r²SCAN gives BeAl4B2O10 (space group P-1) a volume of the unit cell (68 atoms) of 529.0 Å³.
r²SCAN gives Ca₃Mg₂Al₄Si₄P₂ (space group C2/m, no. 12) a volume of the unit cell (30 atoms) of 639.9 Å³ and a volume per atom of 21.33 Å³.
r²SCAN gives InAlO3 (space group Pna21) a volume of the unit cell (Z = 8) of 451.2 Å³ and a volume per atom of 11.28 Å³.
r²SCAN predicts that MnNi₅ (space group C2/m, no. 12) has a volume of the unit cell (12 atoms) of 132.1 Å³.